{"formula": "YNb3(PO4)6", "sg": "R3", "xc": "DFT-r2SCAN", "bulk over shear modulus": 1.49, "longitudinal sound speed [km/s]": 5.85, "transverse sound speed [km/s]": 3.48, "mean sound speed [km/s]": 3.85, "Debye temperature [K]": 469, "minimum lattice thermal conductivity [W/(m K)]": 1.2}
{"formula": "Ni4Pd3Pt2", "sg": "C2/m", "xc": "DFT-r2SCAN", "remark": "metallic, and in good metals electrons carry most of the heat", "bulk over shear modulus": 2.52, "longitudinal sound speed [km/s]": 4.77, "transverse sound speed [km/s]": 2.43, "mean sound speed [km/s]": 2.72, "Debye temperature [K]": 342, "minimum lattice thermal conductivity [W/(m K)]": 0.95}
{"formula": "CaCuAl2", "sg": "Cmcm", "xc": "DFT-r2SCAN", "remark": "metallic, and in good metals electrons carry most of the heat", "bulk over shear modulus": 1.23, "longitudinal sound speed [km/s]": 5.96, "transverse sound speed [km/s]": 3.73, "mean sound speed [km/s]": 4.11, "Debye temperature [K]": 457, "minimum lattice thermal conductivity [W/(m K)]": 1.0}
{"formula": "RuRh2In4", "sg": "I4/mmm", "xc": "DFT-r2SCAN", "remark": "metallic, and in good metals electrons carry most of the heat", "bulk over shear modulus": 2.24, "longitudinal sound speed [km/s]": 4.84, "transverse sound speed [km/s]": 2.56, "mean sound speed [km/s]": 2.86, "Debye temperature [K]": 323, "minimum lattice thermal conductivity [W/(m K)]": 0.80}
{"formula": "Mg2MnVN4", "sg": "Pmn21", "xc": "DFT-r2SCAN", "remark": "metallic, and in good metals electrons carry most of the heat", "bulk over shear modulus": 2.88, "longitudinal sound speed [km/s]": 7.29, "transverse sound speed [km/s]": 3.55, "mean sound speed [km/s]": 3.99, "Debye temperature [K]": 522, "minimum lattice thermal conductivity [W/(m K)]": 1.5}
{"formula": "Ba3Mn2WO9", "sg": "P-3m1", "xc": "r²SCAN+U", "remark": "metallic, and in good metals electrons carry most of the heat", "bulk over shear modulus": 1.89, "longitudinal sound speed [km/s]": 5.84, "transverse sound speed [km/s]": 3.25, "mean sound speed [km/s]": 3.62, "Debye temperature [K]": 457, "minimum lattice thermal conductivity [W/(m K)]": 1.2}
{"formula": "Pd2AuTe6", "sg": "P-31m", "xc": "r²SCAN+rVV10", "remark": "metallic, and in good metals electrons carry most of the heat", "bulk over shear modulus": 2.41, "longitudinal sound speed [km/s]": 3.41, "transverse sound speed [km/s]": 1.76, "mean sound speed [km/s]": 1.97, "Debye temperature [K]": 201, "minimum lattice thermal conductivity [W/(m K)]": 0.45}
{"formula": "Mg3MoPd12", "sg": "P4/mmm", "xc": "DFT-r2SCAN", "remark": "metallic, and in good metals electrons carry most of the heat", "bulk over shear modulus": 2.70, "longitudinal sound speed [km/s]": 4.86, "transverse sound speed [km/s]": 2.42, "mean sound speed [km/s]": 2.72, "Debye temperature [K]": 327, "minimum lattice thermal conductivity [W/(m K)]": 0.88}
{"formula": "Ca4GaSb", "sg": "P4/mmm", "xc": "DFT-r2SCAN", "remark": "metallic, and in good metals electrons carry most of the heat", "bulk over shear modulus": 1.48, "longitudinal sound speed [km/s]": 4.63, "transverse sound speed [km/s]": 2.76, "mean sound speed [km/s]": 3.05, "Debye temperature [K]": 282, "minimum lattice thermal conductivity [W/(m K)]": 0.54}
{"formula": "Y2NiPtAl4", "sg": "Amm2", "xc": "DFT-r2SCAN", "remark": "metallic, and in good metals electrons carry most of the heat", "bulk over shear modulus": 1.63, "longitudinal sound speed [km/s]": 5.49, "transverse sound speed [km/s]": 3.19, "mean sound speed [km/s]": 3.54, "Debye temperature [K]": 399, "minimum lattice thermal conductivity [W/(m K)]": 0.95}
{"formula": "La4Ni3Ge8", "sg": "Pmm2", "xc": "DFT-r2SCAN", "remark": "metallic, and in good metals electrons carry most of the heat", "bulk over shear modulus": 1.70, "longitudinal sound speed [km/s]": 4.74, "transverse sound speed [km/s]": 2.72, "mean sound speed [km/s]": 3.02, "Debye temperature [K]": 329, "minimum lattice thermal conductivity [W/(m K)]": 0.76}
{"formula": "Ba2TeSe3", "sg": "Immm", "xc": "r²SCAN+rVV10", "remark": "metallic, and in good metals electrons carry most of the heat", "bulk over shear modulus": 2.20, "longitudinal sound speed [km/s]": 3.49, "transverse sound speed [km/s]": 1.86, "mean sound speed [km/s]": 2.08, "Debye temperature [K]": 192, "minimum lattice thermal conductivity [W/(m K)]": 0.39}
{"formula": "BaSnV2O8", "sg": "P-3", "xc": "DFT-r2SCAN", "bulk over shear modulus": 1.02, "longitudinal sound speed [km/s]": 3.96, "transverse sound speed [km/s]": 2.58, "mean sound speed [km/s]": 2.83, "Debye temperature [K]": 338, "minimum lattice thermal conductivity [W/(m K)]": 0.82}
{"formula": "La5Cu4AuAl15", "sg": "I4mm", "xc": "DFT-r2SCAN", "remark": "metallic, and in good metals electrons carry most of the heat", "bulk over shear modulus": 1.53, "longitudinal sound speed [km/s]": 5.60, "transverse sound speed [km/s]": 3.31, "mean sound speed [km/s]": 3.66, "Debye temperature [K]": 403, "minimum lattice thermal conductivity [W/(m K)]": 0.93}
{"formula": "La5As4P", "sg": "Immm", "xc": "r²SCAN+rVV10", "bulk over shear modulus": 1.60, "longitudinal sound speed [km/s]": 4.78, "transverse sound speed [km/s]": 2.79, "mean sound speed [km/s]": 3.09, "Debye temperature [K]": 299, "minimum lattice thermal conductivity [W/(m K)]": 0.61}
{"formula": "MgCo2Mn2O8", "sg": "Imm2", "xc": "r²SCAN+U", "bulk over shear modulus": 2.17, "longitudinal sound speed [km/s]": 7.35, "transverse sound speed [km/s]": 3.93, "mean sound speed [km/s]": 4.39, "Debye temperature [K]": 603, "minimum lattice thermal conductivity [W/(m K)]": 1.8}
{"formula": "CaAu2Sn2", "sg": "C2/m", "xc": "DFT-r2SCAN", "remark": "metallic, and in good metals electrons carry most of the heat", "bulk over shear modulus": 3.69, "longitudinal sound speed [km/s]": 3.26, "transverse sound speed [km/s]": 1.45, "mean sound speed [km/s]": 1.64, "Debye temperature [K]": 168, "minimum lattice thermal conductivity [W/(m K)]": 0.41}
{"formula": "O3-NaCrO2", "sg": "R-3m", "xc": "r²SCAN+U", "bulk over shear modulus": 1.49, "longitudinal sound speed [km/s]": 7.70, "transverse sound speed [km/s]": 4.58, "mean sound speed [km/s]": 5.07, "Debye temperature [K]": 697, "minimum lattice thermal conductivity [W/(m K)]": 2.0}
{"formula": "PrCuAl3", "sg": "I4mm", "xc": "DFT-r2SCAN", "remark": "metallic, and in good metals electrons carry most of the heat", "bulk over shear modulus": 1.52, "longitudinal sound speed [km/s]": 5.82, "transverse sound speed [km/s]": 3.45, "mean sound speed [km/s]": 3.82, "Debye temperature [K]": 425, "minimum lattice thermal conductivity [W/(m K)]": 0.99}
{"formula": "ZrFeAl", "sg": "Imma", "xc": "DFT-r2SCAN", "remark": "metallic, and in good metals electrons carry most of the heat", "bulk over shear modulus": 1.38, "longitudinal sound speed [km/s]": 6.27, "transverse sound speed [km/s]": 3.81, "mean sound speed [km/s]": 4.21, "Debye temperature [K]": 495, "minimum lattice thermal conductivity [W/(m K)]": 1.2}
{"formula": "La2Pt3AuSi4", "sg": "P-4m2", "xc": "DFT-r2SCAN", "remark": "metallic, and in good metals electrons carry most of the heat", "bulk over shear modulus": 2.31, "longitudinal sound speed [km/s]": 4.70, "transverse sound speed [km/s]": 2.46, "mean sound speed [km/s]": 2.76, "Debye temperature [K]": 310, "minimum lattice thermal conductivity [W/(m K)]": 0.76}
{"formula": "Cs2UO2Br4", "sg": "P21/c", "xc": "r²SCAN+rVV10", "bulk over shear modulus": 2.47, "longitudinal sound speed [km/s]": 2.19, "transverse sound speed [km/s]": 1.13, "mean sound speed [km/s]": 1.26, "Debye temperature [K]": 117, "minimum lattice thermal conductivity [W/(m K)]": 0.24}
{"formula": "ZrRu2P2", "sg": "I4/mmm", "xc": "DFT-r2SCAN", "remark": "metallic, and in good metals electrons carry most of the heat", "bulk over shear modulus": 2.23, "longitudinal sound speed [km/s]": 6.68, "transverse sound speed [km/s]": 3.54, "mean sound speed [km/s]": 3.95, "Debye temperature [K]": 482, "minimum lattice thermal conductivity [W/(m K)]": 1.3}
{"formula": "Cs2NaFeF6", "sg": "Fm-3m", "xc": "r²SCAN+U", "bulk over shear modulus": 1.98, "longitudinal sound speed [km/s]": 3.94, "transverse sound speed [km/s]": 2.16, "mean sound speed [km/s]": 2.41, "Debye temperature [K]": 282, "minimum lattice thermal conductivity [W/(m K)]": 0.71}